Calculated properties

crystal; space group; system; theory; result
Sc₂Se₃; P2₁/m; at 600 K; r²SCAN+rVV10; "third- to second-order force ratio F3/F2 in percent at classical thermal displacements 26; four-phonon scattering as a percentage of all scattering of heat-carrying phonons 10; coherence contribution to lattice thermal conductivity in percent 9"
Cr6RhIr5; Immm; -; r²SCAN; worst-axis ρ0λ 8.75 ×10⁻¹⁶ Ω m²